DFT results

crystal & symmetry & system & method & density of states within about 0.2 eV of the Fermi level [states/eV per atom] \\
\hline
TaSe2 (tantalum(IV) selenide) & - & 2D sheet, double layer, interlayer rotation 180°, Se–Se eclipsed across the interface & LDA & 0.575 \\
WNi5Al4 & P4/mmm, no. 123 & - & r²SCAN & 0.584 \\